First-principles data

We ran PBEsol on Hf2Ta2C3N (space group Pmmm) and found that its frequency of the lowest Γ-point optical mode (negative values denote imaginary frequencies) is 111.1 cm-1, its average linear CTE at room temperature is 5.552 ×10⁻⁶ K⁻¹, its overall Grueneisen parameter (T = 300 K) is 1.777, its heat capacity Cp at room temperature is 152.64 J/(mol K) and its entropy (298.15 K) is 166.88 J/(mol K).
We ran r2SCAN on ZnGa5Al2 (space group P-1) and found that its distance to the convex hull is 117 meV/atom, its cohesive energy is 2.74 eV/atom, its total DOS at the Fermi energy is 0.33 per eV per atom, its band value of the electronic specific heat coefficient is 6.24 mJ/(mol K²) and its calculated density is 5.80 g/cm^3.
We ran r2SCAN on Zr5Ga3O (space group P63/mcm) and found that its distance to the convex hull is 0.0 meV/atom, its cohesive energy is 5.60 eV/atom, its total DOS at the Fermi energy is 0.54 per eV per atom, its band value of the electronic specific heat coefficient is 11.43 mJ/(mol K²) and its calculated density is 7.08 g/cm^3.
When Sc2Fe3Ir (space group R-3m) is calculated with r2SCAN, the distance to the convex hull is 0.0 meV/atom, the cohesive energy is 5.34 eV/atom, the total DOS at the Fermi energy is 0.38 per eV per atom, the band value of the electronic specific heat coefficient is 5.40 mJ/(mol K²), the calculated density is 8.15 g/cm^3 and the spin-orbit-corrected formation energy per atom is -0.480 eV/atom.
We ran PBEsol+DMFT on La2FeCoSn2N2 (space group P-4m2) and found that its γel is 30.312 mJ/(mol K²).
We ran r2SCAN on SrGe(BO3)2 (space group R-3) and found that its heat capacity Cv at 50 K is 20 J/(mol K), its heat capacity Cv at 100 K is 57 J/(mol K), its heat capacity Cv at 200 K is 117 J/(mol K), its heat capacity Cv at 298 K is 154 J/(mol K), its heat capacity Cv at 600 K is 210 J/(mol K) and its heat capacity Cv at 1000 K is 233 J/(mol K).
When rutile germanium(IV) oxide (GeO2) (element: Ge) is calculated with harmonic phonons in HSE06 (as a correction to r²SCAN's), the upper-to-lower edge frequency ratio of the lowest phonon band gap (HSE06, 1 if no gap) is 1.03, the HSE06 zero-point energy is 85.4 meV/atom, the S_vib (298 K, HSE06) is 39.9 J/(mol K), the heat capacity at 298 K in the harmonic approximation (HSE06) is 50.1 J/(mol K), the germanium phonon band centre (HSE06 hybrid functional) is 291 cm-1 and the ⟨F⟩_Ge (HSE06) is 447 N/m. Experiment gives GeO2 (P42/mnm) a standard entropy of 39.71 J/(mol K) (crII, 298.15 K) and a heat capacity of 50.166 J/(mol K) (crII, 298.15 K).
When Na6InSn2 (space group R-3m) is calculated with r2SCAN, the distance to the convex hull is 19 meV/atom, the cohesive energy is 1.93 eV/atom, the total DOS at the Fermi energy is 0.34 per eV per atom, the band value of the electronic specific heat coefficient is 7.20 mJ/(mol K²), the calculated density is 3.05 g/cm^3 and the spin-orbit-corrected formation energy per atom is -0.227 eV/atom.
When AlGaN2 (space group Pmn21) is calculated with PBEsol, the frequency of the lowest Γ-point optical mode (negative values denote imaginary frequencies) is 156.4 cm-1, the average linear CTE at room temperature is 3.412 ×10⁻⁶ K⁻¹, the overall Grueneisen parameter (T = 300 K) is 0.797, the heat capacity Cp at room temperature is 66.28 J/(mol K) and the entropy (298.15 K) is 53.60 J/(mol K).
We ran r2SCAN on LaNb(PO4)2(SO4) (space group Cc) and found that its phonon entropy at 50 K is 34 J/(mol K), its phonon entropy at 100 K is 99 J/(mol K), its phonon entropy at 200 K is 218 J/(mol K), its phonon entropy at 298 K is 316 J/(mol K), its phonon entropy at 600 K is 544 J/(mol K) and its phonon entropy at 1000 K is 740 J/(mol K).
When Mo2RhNi (space group P4/mmm) is calculated with r2SCAN, the frequency of the lowest Γ-point optical mode (negative values denote imaginary frequencies) is 145.2 cm-1, the average linear CTE at room temperature is 7.589 ×10⁻⁶ K⁻¹, the overall Grueneisen parameter (T = 300 K) is 2.147, the heat capacity Cp at room temperature is 97.24 J/(mol K) and the entropy (298.15 K) is 123.68 J/(mol K).
When NbMoB2 (space group Pmc21) is calculated with r2SCAN, the distance to the convex hull is 14 meV/atom, the cohesive energy is 6.79 eV/atom, the total DOS at the Fermi energy is 0.43 per eV per atom, the band value of the electronic specific heat coefficient is 4.08 mJ/(mol K²) and the calculated density is 8.05 g/cm^3.
When Ti2NiPdAu2Al2 (space group P-4m2) is calculated with r2SCAN, the distance to the convex hull is 95 meV/atom, the cohesive energy is 4.57 eV/atom, the total DOS at the Fermi energy is 0.58 per eV per atom, the band value of the electronic specific heat coefficient is 10.88 mJ/(mol K²), the calculated density is 9.72 g/cm^3 and the spin-orbit-corrected formation energy per atom is -0.572 eV/atom.
We ran r2SCAN on LiInGeO4 (space group Pnma) and found that its phonon entropy at 50 K is 7.0 J/(mol K), its phonon entropy at 100 K is 31.5 J/(mol K), its phonon entropy at 200 K is 86.1 J/(mol K), its phonon entropy at 298 K is 133.0 J/(mol K), its phonon entropy at 600 K is 236.6 J/(mol K) and its phonon entropy at 1000 K is 321.3 J/(mol K).
When CaF2-type iron disilicide (FeSi2) is calculated with PBEsol+DMFT, the γel is 9.204 mJ/(mol K²).
We ran PBEsol+DMFT on CrIr (space group P4/mmm) and found that its γel is 6.182 mJ/(mol K²).
When NbV2Se4S2 (space group P3m1) is calculated with r²SCAN+rVV10, the distance to the convex hull is 49 meV/atom, the cohesive energy is 4.70 eV/atom, the total DOS at the Fermi energy is 0.24 per eV per atom, the band value of the electronic specific heat coefficient is 5.04 mJ/(mol K²) and the calculated density is 5.08 g/cm^3.
When 2H-copper(I) gallium oxide (CuGaO2) (space group P63/mmc) is calculated with PBEsol, the entropy (298.15 K) is 84.56 J/(mol K). Experimentally, CuGaO2 (R-3m) has a standard entropy of 83.3 J/(mol K) (298 K).
We ran PBEsol+DMFT on Mg2Hf2Mn (space group I4/mmm) and found that its γel is 8.130 mJ/(mol K²).
We ran r2SCAN on MgAuZn (space group Cmcm) and found that its distance to the convex hull is 0.0 meV/atom, its cohesive energy is 2.62 eV/atom, its total DOS at the Fermi energy is 0.29 per eV per atom, its band value of the electronic specific heat coefficient is 2.04 mJ/(mol K²), its calculated density is 9.06 g/cm^3 and its spin-orbit-corrected formation energy per atom is -0.438 eV/atom.
When Ti2Co3Ir3 (space group R-3m) (2 + 2 superlattice) is calculated with PBEsol+DMFT, the γel is 38.296 mJ/(mol K²).
When CoCrS2 (space group P-4m2) is calculated with r²SCAN+rVV10, the distance to the convex hull is 213 meV/atom, the cohesive energy is 4.34 eV/atom, the total DOS at the Fermi energy is 0.24 per eV per atom, the band value of the electronic specific heat coefficient is 2.28 mJ/(mol K²) and the calculated density is 4.06 g/cm^3.
We ran PET-OMAD-S (machine-learned potential) on YCN2F (space group Cmcm) and found that its frequency of the lowest Γ-point optical mode (negative values denote imaginary frequencies) is 130.5 cm-1, its average linear CTE at room temperature is 10.53 ×10⁻⁶ K⁻¹, its overall Grueneisen parameter (T = 300 K) is 1.047, its heat capacity Cp at room temperature is 89.50 J/(mol K) and its entropy (298.15 K) is 89.65 J/(mol K).
When Ba6Mg7F26 (space group Immm) is calculated with r2SCAN, the heat capacity Cv at 50 K is 176 J/(mol K), the heat capacity Cv at 100 K is 421 J/(mol K), the heat capacity Cv at 200 K is 714 J/(mol K), the heat capacity Cv at 298 K is 835 J/(mol K), the heat capacity Cv at 600 K is 932 J/(mol K) and the heat capacity Cv at 1000 K is 959 J/(mol K).
When Hf3Te4 (space group C2/m) is calculated with r²SCAN+rVV10, the distance to the convex hull is 21 meV/atom, the cohesive energy is 5.16 eV/atom, the total DOS at the Fermi energy is 0.41 per eV per atom, the band value of the electronic specific heat coefficient is 6.79 mJ/(mol K²), the calculated density is 9.45 g/cm^3 and the spin-orbit-corrected formation energy per atom is -0.860 eV/atom.
We ran PET-OMAD-S (machine-learned potential) on FeSi-type rhodium monosilicide (RhSi) and found that its frequency of the lowest Γ-point optical mode (negative values denote imaginary frequencies) is 94.08 cm-1, its average linear CTE at room temperature is 10.16 ×10⁻⁶ K⁻¹, its overall Grueneisen parameter (T = 300 K) is 2.388, its heat capacity Cp at room temperature is 45.64 J/(mol K) and its entropy (298.15 K) is 52.50 J/(mol K).
When Fe6BSi2 (space group P-62m) is calculated with PBEsol+DMFT, the γel is 221.67 mJ/(mol K²).
When YCdIn (space group P63mc) is calculated with r2SCAN, the distance to the convex hull is 0.0 meV/atom, the cohesive energy is 3.09 eV/atom, the total DOS at the Fermi energy is 0.15 per eV per atom, the band value of the electronic specific heat coefficient is 1.08 mJ/(mol K²) and the calculated density is 6.99 g/cm^3.
When Cr2NiIr (space group P4/mmm) is calculated with r2SCAN, the distance to the convex hull is 0.0 meV/atom, the cohesive energy is 4.83 eV/atom, the total DOS at the Fermi energy is 0.72 per eV per atom, the band value of the electronic specific heat coefficient is 6.80 mJ/(mol K²), the calculated density is 11.72 g/cm^3 and the spin-orbit-corrected formation energy per atom is -0.139 eV/atom.
When the (110) surface of Ru2Al3 (space group I4/mmm) (4.3 Å film) is calculated with PBEsol+DMFT, the γel is 13.930 mJ/(mol K²).
We ran r2SCAN on Mg2GaAl (space group P21/m) and found that its distance to the convex hull is 63 meV/atom, its cohesive energy is 2.52 eV/atom, its total DOS at the Fermi energy is 0.28 per eV per atom, its band value of the electronic specific heat coefficient is 2.68 mJ/(mol K²) and its calculated density is 2.96 g/cm^3.
We ran r2SCAN on La2AgS4 (space group P21/c) and found that its phonon entropy at 50 K is 37.1 J/(mol K), its phonon entropy at 100 K is 95.2 J/(mol K), its phonon entropy at 200 K is 187.6 J/(mol K), its phonon entropy at 298 K is 250.6 J/(mol K), its phonon entropy at 600 K is 368.2 J/(mol K) and its phonon entropy at 1000 K is 456.4 J/(mol K).